First-principles data

Tl₂HgTe in #166 | r2SCAN+rVV10 | total magnetic moment 0.00 μB per formula unit
chalcopyrite AlCuS₂ in #122 | HSEsol | total magnetic moment 0.00 μB per formula unit